- LaNiZn (Pnma): r²SCAN unit cell volume (Z = 4) 233.4 Å³, volume per atom 19.45 Å³
- MgRh₂In (Fm3̄m): MACE-MPA-0 (machine-learned potential) unit cell volume (16 atoms) 260.3 Å³, volume per atom 16.27 Å³
- Pt5HgSi (P4/mmm): r²SCAN unit cell volume 112.4 Å³, number of formula units Z 1
- PtSeTe (C2/m): optB88-vdW unit cell volume (12 atoms) 287.9 Å³, volume per atom 23.99 Å³
- CoRu7 (Fm-3m): SOGGA unit cell volume (32 atoms) 412.3 Å³
- Bi₂Sb₂STe₅ (C2/m): r²SCAN+D3(BJ) unit cell volume 647.8 Å³, number of formula units Z 2, volume per atom 32.39 Å³
- Tl₄ScBr₇ (C2/m): r²SCAN+rVV10 unit cell volume 792.7 Å³, number of atoms in the cell 24, volume per atom 33.03 Å³
- SnGeS₄ (P3m1): r²SCAN+D3(BJ) unit cell volume 127.9 Å³, number of formula units Z 1
- V4Mo (R-3m): r²SCAN unit cell volume (hexagonal axes) 205.4 Å³, number of formula units Z 3, volume per atom 13.69 Å³
- ordered In₁.₅Ga₁.₅As₂Bi (P3m1): vdW-DF-cx unit cell volume (12 atoms) 353.1 Å³
- Ag₂InGaSe₂Te₂ (C2): PBEsol unit cell volume 455.9 Å³, number of formula units Z 2
- Zn2SnGeN4 (Pc): PET-OMat-S (machine-learned potential) unit cell volume 205.3 Å³, number of formula units Z 2, volume per atom 12.83 Å³